Computed values

Q: What does DFT (LDA) give for ordered Hf₀.₂₅Ti₀.₇₅Zn (space group I4/mmm) (remark: doubtful: it includes the strain energy of another functional's geometry)?
A: The alloy formation enthalpy from the P4/mmm parent compounds TiZn and HfZn is 16.80 meV per atom.